Simulation summary

Calculations on PdH2S4O14 (space group P21/c) with r2SCAN+rVV10 yield a net magnetization per magnetic atom after relaxation of the spin directions of 2.00 μ_B.

Calculations on zinc phosphorus triselenide (space group No. 12) with r2SCAN+rVV10 yield a Vzz at the Zn nucleus of -0.92 ×10²¹ V/m², an electric field gradient asymmetry η at the zinc nucleus of 0.09, an abs(CQ) for Zn of 2.72 MHz, a highest NQR transition frequency for Zn of 0.813 MHz, a Vzz at the P nucleus of -0.28 ×10²¹ V/m² and an electric field gradient asymmetry η at the phosphorus nucleus of 0.17.

Calculations on Na4SiSe4 (space group No. 62) with DFT-r2SCAN yield a crystallographic density Dx of 3.09 g/cm³, an energy above the convex hull of competing phases of 9 meV/atom and a cohesion energy of 3.26 eV/atom.

Calculations on intermetallic Mn2Pd5Pt5 (space group No. 12) with DFT-r2SCAN yield a DOS(EF) (with SOC) of 0.87 per eV per atom.

Calculations on CrO(SO4) (space group No. 62) with r2SCAN+U yield a maximum local spin magnetic moment μ_spin within a sphere of 1.81 μ_B and a min E(other magnetic orders) − min E(altermagnetic orders) of -315 meV per magnetic atom.

Calculations on Rb3Ge2TaO8 (space group No. 164) with DFT-r2SCAN yield a Rb 4p electron count per atom (filled states) of 6.0, a DOS-weighted average of E − E_VBM over occupied Rb 4p states of -9.40 eV, a Ge 4s electron count per atom (filled states) of 0.5, a DOS-weighted average of E − E_VBM over occupied Ge 4s states of -7.38 eV, a Ge 4p electron count per atom (filled states) of 1.0 and a DOS-weighted average of E − E_VBM over occupied Ge 4p states of -4.04 eV.

Calculations on C26H36CoN2O14 (space group No. 2) with r2SCAN+rVV10 yield a N 2p electron count per atom (filled states) of 3.3, a DOS-weighted average of E − E_VBM over occupied N 2p states of -4.62 eV, a H 1s electron count per atom (filled states) of 0.5, a DOS-weighted average of E − E_VBM over occupied H 1s states of -7.37 eV, a Co 3d electron count per atom (filled states) of 7.2 and a DOS-weighted average of E − E_VBM over occupied Co 3d states of -1.70 eV.

With DFT-HSE06, we obtain for the cesium neptunium vanadium oxide CsNpVO6 (space group No. 74) a theoretical minimum direct band gap of 1.97 eV.

Calculations on the barium platinum oxide Ba2Pt3O8 (space group No. 166) with DFT-r2SCAN yield a me* of 2.50 mₑ.

Calculations on SnGe2As4 (space group No. 111) with DFT-HSE06 yield a theoretical minimum direct band gap of 0.49 eV, a theoretical band-gap energy (incl. SOC) of 0.45 eV and a theoretical smallest direct gap including spin–orbit coupling (SOC) of 0.45 eV.

With DFT-HSE06, we obtain for W2Mo (space group Cmmm) a lowest zone-centre optic mode frequency (negative when imaginary) of 127.2 cm⁻¹.

With DD-r2SCANH, we obtain for zirconium disulphide (space group No. 227) a theoretical band gap of 1.44 eV. In experiments on ZrS2 (phase not stated), the band gap is 1.7 eV (bulk).